{"formula": "W2NbCrN4", "sg": "P3m1", "xc": "PET-OMat-S (machine-learned potential)", "volume of the conventional unit cell (16 atoms) [Å³]": 161.3}
{"formula": "Si(PO4)(OH)", "sg": "P21/c", "xc": "r²SCAN+rVV10", "unit cell volume [Å³]": 278.7, "number of formula units Z": 4}
{"formula": "Mo4N3", "sg": "I4/mmm", "xc": "r2SCAN", "unit cell volume (Z = 2) [Å³]": 154.1, "volume per atom [Å³]": 11.01}
{"formula": "tetragonal barium peroxide", "sg": "#139", "xc": "r2SCAN", "conventional cell volume (Z = 2) [Å³]": 99.54, "volume per atom [Å³]": 16.59}
{"formula": "HgAl2SiAs4", "sg": "#82", "xc": "r²SCAN+rVV10", "unit cell volume [Å³]": 370.9, "number of formula units Z": 2}
{"formula": "Ba2TaSnO6", "sg": "#123", "xc": "SevenNet-l3i5 (machine-learned potential)", "cell volume V [Å³]": 147.5, "number of formula units Z": 1, "volume per atom [Å³]": 14.75}
{"formula": "Pd8Tl", "sg": "#139", "xc": "MACE-MPA-0 (machine-learned potential)", "unit cell volume (Z = 2) [Å³]": 292.2}
{"formula": "bismuth antimonate", "sg": "#8", "xc": "r²SCAN+D3(BJ)", "cell volume [Å³]": 178.3, "number of formula units Z": 2, "volume per atom [Å³]": 14.86}